Q: What does r2SCAN with HSE06 band edges give for N on O's site in CaZrV2O8 in I-4m2 (site 8i at 0.2 0 0.66) (remark: further charges may be stable)?
A: The transition level above valence band (+3/+1) is 1.40 eV, the transition level below conduction band (+3/+1) is 2.58 eV, the transition level above valence band (+1/0) is 1.50 eV, the transition level below conduction band (+1/0) is 2.48 eV, the transition level above valence band (0/-1) is 1.94 eV and the transition level below conduction band (0/-1) is 2.04 eV.

Q: What does r2SCAN with HSE06 band edges give for Mg replacing Sc in Sc$_{2}$S$_{3}$ in #12 (Wyckoff 2d, x = 0, y = 0.5, z = 0.5, most favourable chemical potentials for this defect)?
A: The formation energy with Fermi level at valence band top (charge +1) is 1.50 eV, the formation energy with Fermi level at valence band top (charge 0) is 1.40 eV and the formation energy with Fermi level at valence band top (charge -1) is 1.42 eV.

Task: estimate the HSE06 result for Bi$_{4}$GaGe$_{4}$O$_{14}$(AsO$_{4}$) in #6.
Answer: calculated band gap 4.38 eV

Q: What does r2SCAN give for Ta$_{2}$AuAl$_{3}$ in #194?
A: The electrons per atom (filled shells, Ta 5d) is 4.2, the band centre from the Fermi level (filled shells, Ta 5d) is -2.08 eV, the electrons per atom (filled shells, Au 5d) is 9.5, the band centre from the Fermi level (filled shells, Au 5d) is -6.54 eV, the electrons per atom (filled shells, Al 3p) is 2.4 and the band centre from the Fermi level (filled shells, Al 3p) is -4.33 eV.

Q: What does r2SCAN give for the (0001) facet of Ba$_{2}$InRuO$_{6}$ in #164 (terminated by half a plane of In, with 3 O beneath)?
A: The filled surface states above valence top is 0.11 eV, the empty surface states below conduction bottom is 0.82 eV and the tensile surface stress averaged over directions is -0.1 N/m.

Q: What does r2SCAN give for amorphous Mo$_{0.72}$Ni$_{0.28}$ alloy (remark: a learned potential made the glass)?
A: The harmonic heat capacity (500 K) is 0.285 J/(g K) and the harmonic heat capacity (600 K) is 0.287 J/(g K).

Q: What does r2SCAN give for NaHoP$_{2}$O$_{7}$ in #14?
A: The electrons per atom (filled shells, Ho 5d) is 1.1, the band centre from the valence band top (filled shells, Ho 5d) is -3.27 eV, the electrons per atom (filled shells, P 3p) is 1.1, the band centre from the valence band top (filled shells, P 3p) is -4.83 eV, the electrons per atom (filled shells, O 2p) is 5.0 and the band centre from the valence band top (filled shells, O 2p) is -2.42 eV.

Task: estimate the r2SCAN result for Li$_{2}$Ba$_{2}$CeS$_{5}$ in #12.
Answer: formation energy -2.09 eV per atom

Task: estimate the r2SCAN result for CrPd$_{3}$Au$_{2}$ in #65.
Answer: electrons per atom (filled shells, Cr 3d) 4.8, band centre from the Fermi level (filled shells, Cr 3d) -1.78 eV, electrons per atom (filled shells, Pd 4d) 9.4, band centre from the Fermi level (filled shells, Pd 4d) -2.52 eV, electrons per atom (filled shells, Au 5d) 9.7 and band centre from the Fermi level (filled shells, Au 5d) -4.20 eV

Q: What does r2SCAN give for Pt in place of Ti at the interface of C54-TiSi2(311) on Si(111) (1.3×10¹⁴ per cm²) (remark: another sort of site lies lower; the contact is strongly strained; an idealized interface; this method failed its lab check)?
A: The energy relative to the main interface site (in place of Si, in the interior of Si) is 2.03 eV, the energy relative to the main interface site (in place of Si, in the first atomic layer of Si) is -0.97 eV, the energy relative to the main interface site (in place of Ti, in the first atomic layer of C54-TiSi2) is 0.00 eV and the energy relative to the main interface site (in place of Ti, in the interior of C54-TiSi2) is 1.57 eV.

Experiment gives Ca7NbSi4O17F (Pc) a density of 3.3 g/cm³ (niocalite, calculated from X-ray cell).
Q: What does r2SCAN give for niocalite (Ca$_{7}$NbSi$_{4}$O$_{17}$F)?
A: The energy above hull is 0.0 meV/atom, the cohesive energy is 6.31 eV/atom and the density is 3.29 g/cm³.

Task: estimate the PBEsol result for AgSbTe in #62.
Answer: density of states within about 0.4 eV of the Fermi level 0.157 states/eV per atom

Task: estimate the HSE06 result for HfMnGe in #189.
Answer: formation energy -0.57 eV per atom

Task: estimate the r2SCAN result for Pd3Cu3Ag in P63/m.
Answer: unscreened plasma energy of free electrons 4.76 eV, plasmonic quality −ε1/ε2 at 633 nm 0.42, sunlight absorbed by an opaque piece 34 %, daylight through a 10 nm film 26 %, width of hyperbolic range 0.00 eV and mean interband ε2 from 800 to 2500 nm 37

Q: What does r2SCAN give for HfTiAs in #129?
A: The formation energy is -0.99 eV per atom.

Task: estimate the r2SCAN result for the (011) facet of ordered FeGa$_{0.5}$Al$_{0.5}$ in #47.
Answer: surface energy 1.53 J/m²

Q: What does r2SCAN+rVV10 give for HgAl$_{2}$GeAs$_{4}$ in #121?
A: The volume is 23.7 Å³ per atom.

Task: estimate the r2SCAN result for Ag5Zn2Ga5 in C2/m.
Answer: plasma frequency 5.70 eV, rms Fermi velocity 9.37 ×10⁵ m/s, resistivity times mean free path 14.9 ×10⁻¹⁶ Ω m², lowest plasma frequency 4.86 eV, highest plasma frequency 6.49 eV and resistivity times mean free path along best axis 11.6 ×10⁻¹⁶ Ω m²

Task: estimate the r2SCAN result for Sn2GeSiO8 in I-4 (on the lattice of Ti2GeSiO8) (remark: doubtful).
Answer: hole mass (harmonic mean over directions) 7.608 m_e

Q: What does r2SCAN+rVV10 give for RbPbCuCl4 in P21/m?
A: The field gradient Vzz (Cu) is 3.04 ×10²¹ V/m², the field gradient's asymmetry (Cu) is 0.99, the quadrupole coupling size (Cu) is 16.2 MHz and the highest NQR line (Cu) is 9.31 MHz.

Q: What does r2SCAN give for TaV2Al in Fm-3m?
A: The largest atomic moment is 2.08 μB, the magnetisation is 0.00 T and the lead of parallel spins over the best other order is -379 meV per magnetic atom.

Q: What does r2SCAN give for the (110) facet of Pd$_{2}$AuSn$_{4}$ in #12 (3.7 Å thick film)?
A: The work function is 4.44 eV.

Q: What does PBEsol give for TiNbMo$_{2}$O$_{6}$ in #146?
A: The density of states within about 0.2 eV of the Fermi level is 0.671 states/eV per atom, the spin polarisation near the Fermi level is -16.23 % and the largest spin moment on one atom is 0.338 μB.

Task: estimate the r2SCAN result for CsRh$_{3}$PtGe$_{3}$ in #65.
Answer: formation energy -0.47 eV per atom